Simulation summary

When 18H-silicon carbide is calculated with DFT-r2SCAN, the electron Fröhlich parameter α_e is 0.474, the polaron binding energy for electrons is 58 meV, the polaron mass for electrons is 0.61 m_0 and the mean longitudinal optical phonon energy is 121 meV.

When holes in La6Al2GeS14 (P3) is calculated with r2SCAN with spin–orbit coupling, the absolute Seebeck coefficient S(T = 900 K) at doping level N = 1e+18 cm⁻³ is 684 μV/K, the absolute Seebeck coefficient S(T = 900 K) at doping level N = 1e+19 cm⁻³ is 487 μV/K, the absolute Seebeck coefficient S(T = 900 K) at doping level N = 1e+20 cm⁻³ is 293 μV/K and the absolute Seebeck coefficient S(T = 900 K) at doping level N = 1e+21 cm⁻³ is 124 μV/K.

We ran DFT-PBEsol on Pb4ZnS5 (I-4m2) and found that its average electron effective mass is 0.56 m_0.

We ran DFT-r2SCAN on La2PtO4 (Cmce) and found that its average net Bader charge per La atom is 2.11 e, its average net Bader charge per Pt atom is 0.73 e and its average net Bader charge per O atom is -1.24 e.

When RbTlGeOSeS (C2/m) is calculated with r2SCAN+rVV10, the Rb 4p electron count per atom (filled states) is 6.0, the centre of gravity of the occupied Rb 4p states with respect to the top of the valence band is -10.62 eV, the Tl 6s electron count per atom (filled states) is 1.9, the centre of gravity of the occupied Tl 6s states with respect to the top of the valence band is -4.25 eV, the Tl 6p electron count per atom (filled states) is 0.8 and the centre of gravity of the occupied Tl 6p states with respect to the top of the valence band is -2.08 eV.

When CoInTeO5 (P21) is calculated with r2SCAN+U+rVV10, the enthalpy of formation is -1.4 eV per atom.

When the MnNi4 (1 0 0) surface (Cmmm) is calculated with DFT-r2SCAN, the workfunction is 4.6 eV.

We ran DFT-r2SCAN on gamma-barium pentafluoroaluminate and found that its barrier height for polarisation switching, upper bound is 190 meV/atom, its polar double-well depth (upper bound) is 17.1 meV/atom, its ideal polarisation reversal field (upper limit) is 209 MV/cm and its nonpolar reference energy per atom above the polar state is 17.1 meV/atom.